DFT results

When BaPbS2 (P2_1/c) is calculated with r2SCAN+rVV10, the crystal density is 5.57 g/cm^3, the decomposition energy (negative if stable) is 0 meV/atom and the E_coh is 4.43 eV per atom.